Computed values

| compound | symmetry | method | remark | result |
|---|---|---|---|---|
| Fe2CoGaC | P2/m | HSE12s | doubtful: the cell isn't fully relaxed | electronic DOS in a window of about ±0.4 eV centered on the Fermi energy 0.217 states/eV per atom; near-E_F spin polarization -46.96 %; max. atomic spin moment m_s 3.157 Bohr magnetons |
| ZrTiW2Si8 | C222 | r2SCAN-L | - | electronic DOS in a window of about ±0.4 eV centered on the Fermi energy 0.309 states/eV per atom |